Crystal	Space group	Functional	S at 298.15 K [J/(mol K)]
Cd2SrO3	P-3m1	PET-OMAD-S (machine-learned potential)	174.12